| compound | space group | method | result |
|---|---|---|---|
| HfVCAs | P63mc | DFT (r2SCAN) | Im ε_inter at ħω = 3 eV 13; Im ε_inter at ħω = 5 eV 13 |
| ZrNb₃Sn₂C₂ | P3m1, No. 156 | DFT (r2SCAN) | Im ε_inter at ħω = 0.5 eV 52; Im ε_inter at ħω = 0.75 eV 46; Im ε_inter at ħω = 1 eV 37; Im ε_inter at ħω = 1.25 eV 26; Im ε_inter at ħω = 1.5 eV 19; Im ε_inter at ħω = 2 eV 16 |
| PtTe | P4₂/mmc, No. 131 | r2SCAN+rVV10 | Im ε_inter at ħω = 0.5 eV 0.00; Im ε_inter at ħω = 0.75 eV 0.49; Im ε_inter at ħω = 1 eV 1.7; Im ε_inter at ħω = 1.25 eV 5.4; Im ε_inter at ħω = 1.5 eV 7.3; Im ε_inter at ħω = 2 eV 14 |
| CaLaNi₄ | F4̄3m, No. 216 | DFT (r2SCAN) | Im ε_inter at ħω = 0.5 eV 36; Im ε_inter at ħω = 0.75 eV 43; Im ε_inter at ħω = 1 eV 68; Im ε_inter at ħω = 1.25 eV 42; Im ε_inter at ħω = 1.5 eV 29; Im ε_inter at ħω = 2 eV 18 |
| La₃Pt₄Ga₂ | C2/m, No. 12 | DFT (r2SCAN) | Im ε_inter at ħω = 3 eV 10; Im ε_inter at ħω = 5 eV 9.3 |
| SrTaRh2 | P4/mmm | DFT (r2SCAN) | Im ε_inter at ħω = 3 eV 13; Im ε_inter at ħω = 5 eV 11 |
| TiNi₂Pd₃ | Cmmm, No. 65 | DFT (r2SCAN) | Im ε_inter at ħω = 0.5 eV 66; Im ε_inter at ħω = 0.75 eV 45; Im ε_inter at ħω = 1 eV 43; Im ε_inter at ħω = 1.25 eV 41; Im ε_inter at ħω = 1.5 eV 41; Im ε_inter at ħω = 2 eV 34 |
| CrMn2Ni9 | P4/mmm | DFT (r2SCAN) | Im ε_inter at ħω = 0.5 eV 83; Im ε_inter at ħω = 0.75 eV 61; Im ε_inter at ħω = 1 eV 41; Im ε_inter at ħω = 1.25 eV 35; Im ε_inter at ħω = 1.5 eV 24; Im ε_inter at ħω = 2 eV 33 |
| HfTi₃Ru₂ | P4/mmm, No. 123 | DFT (r2SCAN) | Im ε_inter at ħω = 3 eV 25; Im ε_inter at ħω = 5 eV 12 |
| YHfGa₆ | P4/mmm, No. 123 | DFT (r2SCAN) | Im ε_inter at ħω = 3 eV 16; Im ε_inter at ħω = 5 eV 8.2 |
| Y4AuAl12 | Im-3m | DFT (r2SCAN) | Im ε_inter at ħω = 3 eV 18; Im ε_inter at ħω = 5 eV 7.9 |
| Ni₇InAs₂ | I4/mmm, No. 139 | DFT (r2SCAN) | Im ε_inter at ħω = 0.5 eV 54; Im ε_inter at ħω = 0.75 eV 61; Im ε_inter at ħω = 1 eV 58; Im ε_inter at ħω = 1.25 eV 36; Im ε_inter at ħω = 1.5 eV 25; Im ε_inter at ħω = 2 eV 17 |